First-principles data

With r²SCAN, we obtain for PbCdSeTe in R3m a conventional cell volume (hexagonal axes, Z = 3) of 344.1 Å³.
Calculations on Zr3Co3In3H2 in P-62m with r²SCAN yield a volume of the conventional unit cell of 163.0 Å³, a number of formula units Z of 1 and a volume per atom of 14.82 Å³.